[HSE06] aluminum nitride, defect pair of germanium incorporated on the aluminum sublattice and a vacancy on the nitrogen sublattice (Ge_Al–V_N) (remark: Ge_Al–v_N(-4) may not be converged): spin magnetic moment in the -4 charge state = 0 μ_B